Calculations on S on O's site in orthorhombic-I HfO2 (space group Pbca) (site 8c at 0.13 0.71 0.37) with DD-RSH-CAM (remark: further charges may be stable) yield a transition level above valence band (+4/+2) of 2.15 eV, a transition level below conduction band (+4/+2) of 4.85 eV, a transition level above valence band (+2/0) of 2.72 eV and a transition level below conduction band (+2/0) of 4.28 eV.